Computed values

Task: estimate the DFT-r2SCAN result for tetragonal praseodymium nickel silicide PrNiSi (I4<sub>1</sub>md, #109).
Answer: unit-cell volume 234.1 Å³, number of atoms in the cell 12 and volume per atom 19.51 Å³

Task: estimate the DFT-r2SCAN result for MgTaPtAu (P4/mmm).
Answer: cell volume V (Z = 2) 133.2 Å³ and volume per atom 16.65 Å³

Task: estimate the HSEsol result for RuCo2PtRh2Al6 (Pmm2).
Answer: cell volume 148.8 Å³ and number of formula units Z 1

Task: estimate the DFT-PBEsol result for rhombohedral indium aluminum gallium oxide In<sub>2</sub>AlGaO<sub>6</sub> (R3, #146).
Answer: volume of the unit cell (hexagonal axes) 326.7 Å³ and number of formula units Z 3

Q: What does DFT-PBE give for orthorhombic indium gold selenide InAuSe (Cmme, #67)?
A: The volume of the unit cell is 417.2 Å³ and the number of atoms in the cell is 12.

Task: estimate the PET-OMat-S (machine-learned potential) result for rhombohedral W<sub>3</sub>CP<sub>2</sub> (R32, #155).
Answer: unit cell volume (hexagonal axes) 239.6 Å³, number of formula units Z 3 and volume per atom 13.31 Å³

Q: What does rVV10 give for tetragonal AgH<sub>4</sub>WNS<sub>4</sub> (I-4, #82)?
A: The unit cell volume (Z = 2) is 372.3 Å³.

Task: estimate the DFT (LDA) result for zinc-blende magnesium selenide (F-43m, #216).
Answer: unit cell volume 202.5 Å³ and number of formula units Z 4